First-principles data

At the r2SCAN+rVV10 level, rhombohedral platinum diselenide (R-3m, #166) (at 600 K) shows a κ-weighted median phonon group velocity for transport along the most conductive direction of 2.1 km/s and a median lifetime of phonons carrying heat along the best-conducting direction of 25 ps.
According to r2SCAN+U, orthorhombic MnFeF4 (Pnc2, #30) has an AFM–PM transition temperature T_N of 58 K, a T_ord (mean field) of 75 K, a Θ_CW of -68 K, a magnon energy bandwidth of 10 meV and a max. magnon speed of 3.0 km/s.
According to DFT-r2SCAN, NaBeAs (P63/mmc) has a maximum phonon frequency of 621 cm-1, a highest longitudinal-optic mode frequency at the Brillouin zone centre of 621 cm-1, a centroid of the phonon DOS of 262 cm-1, a Debye temperature from the mean phonon frequency of 503 K, a largest phonon DOS gap of 163 cm-1 and a zero-point energy (ZPE) of 48.8 meV atom⁻¹.
According to r2SCAN+SOC, monoclinic MnCo4Zn (C2/m, #12) has a spin part of the magnetisation of 1.76 T.